{"compound": "BiSb2", "space_group": "C2/m", "method": "r2SCAN+rVV10", "d_NN(Sb–Sb) [Å]": 2.83, "nearest-neighbour bond length d(Bi–Sb) [Å]": 2.96}
{"compound": "TiNbVSn", "space_group": "F-43m", "system": "neutral Nb-on-Ti antisite, 32-atom cell", "method": "PBEsol+DMFT", "largest long-lived d-shell local moment in the paramagnetic state [Bohr magnetons]": 0.507, "largest instantaneous d-shell moment m_inst [Bohr magnetons]": 2.043}
{"compound": "wurtzite-derived beryllium silicon nitride", "system": "Se substitutional on N (Se_N) (site 2 of 2), 1 of 32 replaced", "method": "DFT-HSE06", "a [Å]": 4.996, "b-axis lattice constant [Å]": 5.782, "length of lattice vector c [Å]": 4.714, "mean distance between the dopant and its 4 nearest neighbours [Å]": 2.149, "volumetric strain based on volume per atom [%]": 2.783}
{"compound": "La-Ga-Sn compound LaGaSn", "space_group": "P3m1", "method": "DFT-r2SCAN", "bulk modulus [GPa]": 61}
{"compound": "Ag₂CdGeTe₄", "space_group": "I-4", "method": "HSEsol", "computed E_g^dir [eV]": 0.710}
{"compound": "NiSbTe", "space_group": "Pmn2₁", "system": "(010) face, Ni termination above Te and, on the other side, Sb termination above Sb", "method": "DFT-r2SCAN", "mean specific surface energy [J/m^2]": 0.32, "mean tensile surface stress averaged over in-plane directions [N/m]": -0.4}
{"compound": "Mn₅Nb(PO₄)₆", "space_group": "P1", "method": "r2SCAN+U", "stiffness coefficient c45 [GPa]": 6.1, "stiffness coefficient c46 [GPa]": 0.7, "stiffness coefficient c56 [GPa]": 2.4}
{"compound": "Pr₄O₄S₃", "space_group": "Amm2", "method": "DFT-r2SCAN", "E_f [eV atom⁻¹]": -3.0}
{"compound": "Sr₂SeBr₂", "system": "Te substitutional on Br (Te_Br) in a sheet, 1 of 14 replaced", "method": "DFT-HSE06", "conduction band minimum below the vacuum level [eV]": 5.4}
{"compound": "Mg3Mn3Se4Te2", "space_group": "P3m1", "method": "PET-OMat-S (machine-learned potential)", "remark": "not the ground state", "second-order elastic constant C44 [GPa]": 10.41, "Hill-averaged Poisson ratio": 0.367, "longitudinal sound velocity v_l (polycrystalline) [km s⁻¹]": 3.826, "S-wave velocity of the polycrystalline material [km s⁻¹]": 1.755, "elastic Debye temperature θ_D [K]": 192.6}
{"compound": "ordered PbI₁.₅Br₀.₅", "space_group": "P-3m1", "method": "r2SCAN-L", "computed E_g^dir [eV]": 1.998}
{"compound": "yttrium silver telluride YAgTe₂", "space_group": "P3m1", "method": "r2SCAN+rVV10", "density [g/cc]": 5.99, "E_hull (compound itself excluded from the hull) [meV per atom]": 31, "E_coh [eV atom⁻¹]": 4.18, "expt.": "density = 6.6 g/cm³ (trigonal, CuScS2 type, X-ray)"}
{"compound": "Cu₂HgGeSe₂S₂", "space_group": "C2", "system": "La substitutional on Hg (La_Hg), growth conditions giving the lowest defect formation energy", "method": "r2SCAN with HSE06 band edges", "formation energy ΔE_f with the Fermi level at the center of the bandgap [eV]": 1.31}
{"compound": "Mg3ZnSe4", "space_group": "P-43m", "method": "r2SCAN+rVV10", "remark": "without LO-TO splitting", "top zone-centre optical mode [cm⁻¹]": 313}
{"compound": "hexagonal close-packed Os(0001) deposited on monoclinic As₂S₃(010)", "method": "r2SCAN+rVV10", "remark": "this method failed a lab check: work of separation", "W_sep [J/m^2]": 2.14}
{"compound": "Fe-Ni-Rh compound FeNiRh₂", "space_group": "I4/mmm", "method": "DFT-r2SCAN", "interband imaginary permittivity ε″ at 0.5 eV": 125, "interband imaginary permittivity ε″ at 0.75 eV": 117, "interband imaginary permittivity ε″ at 1 eV": 100, "interband imaginary permittivity ε″ at 1.25 eV": 65, "interband imaginary permittivity ε″ at 1.5 eV": 51, "interband imaginary permittivity ε″ at 2 eV": 37}
{"compound": "dilithium peroxide (Li₂O₂)", "space_group": "C2/m", "method": "DFT-r2SCAN", "Li RMS displacement per axis at 0 K [Å]": 0.081, "O RMS displacement per axis at 0 K [Å]": 0.061}
{"compound": "C₁₆H₈N₂", "space_group": "P-1", "method": "r2SCAN+rVV10", "E_f [eV atom⁻¹]": 0.1}
{"compound": "strontium yttrium gold selenide SrYAuSe₃", "space_group": "P2₁/m", "method": "r2SCAN+rVV10", "electron effective mass along b [m_0]": 0.21, "electron effective mass m_e* at 5° from a [m_0]": 0.26, "m_e* at 5° from the ab-plane normal [m_0]": 1.2}
{"compound": "SrO2", "space_group": "C2/c", "system": "at 5 GPa", "method": "HSE06+BSE", "binding energy E_bind of the lowest momentum-direct exciton [eV]": 1.805, "BSE refractive index at 589 nm": 1.889}
{"compound": "NbPtS₃Se", "space_group": "P3m1", "method": "r2SCAN+rVV10", "mean atomic volume [Å^3/atom]": 20}
{"compound": "LaNiRh2B", "space_group": "P4/mmm", "method": "DFT-r2SCAN", "DOS(E_F) [per eV per atom]": 0.13}
{"compound": "thallium gallium fluoride Tl₂GaF₈", "space_group": "C2/m", "method": "DFT-r2SCAN", "optical dielectric constant (real part, 633 nm)": 1.0, "imaginary part of the dielectric function at 633 nm": 0.09}
{"compound": "hafnium nitride Hf₅N₂", "space_group": "C2/c", "system": "neutral Hf vacancy (V_Hf), 8f site at (0.1, 0.43, 0.96), Hf-rich conditions", "method": "DFT-r2SCAN", "formation energy of the unrelaxed defect [eV]": 4.14}
{"compound": "yttrium rhodium silicide YRhSi₂", "space_group": "Cmcm", "method": "DFT-r2SCAN", "4d-projected electron count per Y site in the occupied bands": 2.1, "mean energy of the filled yttrium 4d states measured from the Fermi level [eV]": -2.61, "4d-projected electron count per Rh site in the occupied bands": 8.4, "mean energy of the filled rhodium 4d states measured from the Fermi level [eV]": -3.36, "3p-projected electron count per Si site in the occupied bands": 2.8, "mean energy of the filled silicon 3p states measured from the Fermi level [eV]": -3.63}
{"compound": "zinc tantalum oxide Zn₃Ta₂O₈", "space_group": "C2/c", "system": "(22-1) face", "method": "DFT-r2SCAN", "specific surface energy [J/m^2]": 0.9}
{"compound": "In2Te5", "space_group": "I4/m", "system": "-3% biaxial strain in the (001) plane", "method": "PET-OMAD-S (machine-learned potential)", "remark": "without LO-TO splitting", "top zone-centre optical mode [cm⁻¹]": 191}
{"compound": "cesium protactinium selenide Cs₅PaSe₅", "space_group": "C2", "method": "r2SCAN+rVV10", "mean Bader basin volume V_Bader of Cs [Å³]": 40.2, "mean Bader basin volume V_Bader of Pa [Å³]": 22.4, "mean Bader basin volume V_Bader of Se [Å³]": 43.5}
{"compound": "LaAg(SO4)2", "space_group": "P-1", "method": "DFT-r2SCAN", "density of states effective mass for electrons [m_0]": 48, "conduction-band effective DOS at 300 K [cm^-3]": 8.4e+21, "energy separation to the next conduction band [eV]": 0.00, "effective hole mass [m_0]": 19, "density of states effective mass of holes [m_0]": 16, "effective density of states for holes at T = 300 K [cm^-3]": 1.6e+21}
{"compound": "La5RuTe4", "space_group": "C2/m", "method": "DFT-r2SCAN", "magnetization M [μ_B/atom]": 0.0}
{"compound": "strontium zirconium oxide Sr₂Zr₃O₈", "space_group": "C2/m", "system": "O vacancy (V_O), Wyckoff 4i, at 0.4 0 0.55 in direct coordinates", "method": "DD-RSH-CAM", "remark": "further charges may be stable", "trap level E_t − E_v (2+/+) [eV]": 4.60, "trap depth E_c − E_t (2+/+) [eV]": 2.59, "trap level E_t − E_v (+/0) [eV]": 5.51, "trap depth E_c − E_t (+/0) [eV]": 1.68}
{"compound": "Ba3ZnW2O9", "space_group": "C2", "method": "r2SCAN+U", "electron effective mass [m_0]": 1.70}